Task: estimate the r2SCAN meta-GGA result for K2Al2Si3O10 (space group Fdd2).
Answer: refractive index for light polarized along the a axis 1.507, index of refraction for b-polarized light 1.512 and n<sub>c</sub> 1.522

Q: What does r2SCAN meta-GGA give for KVO2(SO4) (space group P212121)?
A: The refractive index for light polarized along the a axis is 1.865, the index of refraction for b-polarized light is 1.711 and the n<sub>c</sub> is 1.749.